Calculated properties

## Al4NAs3 (Amm2), +0.5% biaxial strain in the (001) plane
r2SCAN meta-GGA results
largest N–ligand distance in the first coordination shell: 2.188 Å
lattice strain Δd/d0 of the (001) planes: -0.547 %

## GaAl3N3P (Amm2)
r2SCAN meta-GGA results
largest N–ligand distance in the first coordination shell: 2.027 Å

## Sc3AlN4 (P2/m), +0.75% biaxial strain in the (100) plane
r2SCAN meta-GGA results
largest N–ligand distance in the first coordination shell: 2.278 Å
lattice strain Δd/d0 of the (100) planes: -0.414 %